When SrZn₂P₂ (0001) deposited on hexagonal MoTe₂ (0001) is calculated with r2SCAN+rVV10 with HSE06 band edges, the valence-band edge of SrZn₂P₂ above that of MoTe₂ is 0.416 eV and the conduction-band edge of SrZn₂P₂ above that of MoTe₂ is 0.653 eV. When RbSmO₂ (0001) deposited on Ag₂GeS₃ (100) is calculated with r2SCAN+rVV10 with HSE06 band edges (remark: 4f levels left out), the valence-band edge of RbSmO₂ above that of Ag₂GeS₃ is 1.03 eV and the conduction-band edge of RbSmO₂ above that of Ag₂GeS₃ is 4.29 eV. We ran r2SCAN+rVV10 with HSE06 band edges on AlAs (110) deposited on Ca₄Sb₂O (001) and found that its valence-band edge of AlAs above that of Ca₄Sb₂O is -0.691 eV and its conduction-band edge of AlAs above that of Ca₄Sb₂O is -0.0754 eV. When MgGeP₂ (001) deposited on KMgF₃ (100) is calculated with r2SCAN+rVV10 with HSE06 band edges, the valence-band edge of MgGeP₂ above that of KMgF₃ is 5.40 eV and the conduction-band edge of MgGeP₂ above that of KMgF₃ is -2.31 eV.